Calculated properties

K3Ag3Ta2Se8 (C2/c, no. 15) was studied in r²SCAN+rVV10, where its stiffness matrix element C44 equals 7.2 GPa, its stiffness matrix element C55 equals 4.8 GPa, its stiffness matrix element C66 equals 4.9 GPa, its stiffness matrix element C15 equals -1.9 GPa, its stiffness matrix element C25 equals -2.7 GPa and its stiffness matrix element C35 equals 0.1 GPa.
Holes in Cd2Ge2As3P (C2) was studied in HSE06+SOC, where its Seebeck coefficient S at room temperature and doping concentration 1e+18 cm⁻³ equals 336 μV K⁻¹, its Seebeck coefficient S at room temperature and doping concentration 1e+19 cm⁻³ equals 176 μV K⁻¹, its Seebeck coefficient S at room temperature and doping concentration 1e+20 cm⁻³ equals 91 μV K⁻¹ and its Seebeck coefficient S at room temperature and doping concentration 1e+21 cm⁻³ equals 39 μV K⁻¹.
Zr7Rh3 (P63mc, no. 186) was studied in DFT-r2SCAN, where its net magnetization equals 0.00 Bohr magnetons per atom.
MgCd2SeTe2 (Immm) was studied in SevenNet-0 (machine-learned potential) (remark: without LO-TO splitting), where its top zone-centre optical mode equals 197 cm-1.
BaMnTeO6 (P312) (at 600 K) was studied in r²SCAN+U, where its Λ_median of heat-carrying phonons equals 11 nm, its κ-weighted median phonon speed equals 2.6 km s⁻¹ and its τ_median of heat-conducting phonons equals 5.0 ps.
Within DFT-r2SCAN, Sr2BiTiO6 (R-3) is found to have a total DOS at the Fermi energy calculated with SOC of 0.23 per eV per atom.
Co(0001) on ZnO(11−20) (wurtzite structure) was studied in r²SCAN+rVV10 (remark: this method failed a lab check: a work of adhesion's change between two substrates), where its work of interfacial separation per unit area equals 1.66 J/m^2, its work of adhesion (limited to the metal's work of cohesion) equals 1.66 J/m^2 and its contact angle θ equals 110 degrees.
Within DFT-PBEsol, MgHgZn2Te4 (Amm2) (-2% biaxial strain in the (010) plane) is found to have an E_strain of 6.261 meV per atom and an average in-plane stress (tensile positive) of -1.581 GPa.